With DFT-r2SCAN, we obtain for a-SiO2/largely crystalline HfO2 with a mixed ZrO_x–CeO_x layer (75% Zr, 25% Ce) (remark: a learned potential made the glass) a threshold shift of -0.289 V, an added thickness of 2.741 Å and an energy per cation from its crystalline oxide of 0.394 eV. Calculations on amorphous SiO2/largely crystalline HfO2 with an oxide layer of 50% Ca and 50% Zr with DFT-r2SCAN (remark: a learned potential made the glass) yield a threshold shift of -0.482 V, an added thickness of 2.334 Å and an energy per cation from its crystalline oxide of -0.205 eV. With DFT-r2SCAN, we obtain for amorphous SiO2/largely crystalline HfO2 with an oxide layer of 50% Ce and 50% Y (remark: a learned potential made the glass) a threshold shift of -0.413 V, an added thickness of 2.818 Å and an energy per cation from its crystalline oxide of 0.248 eV.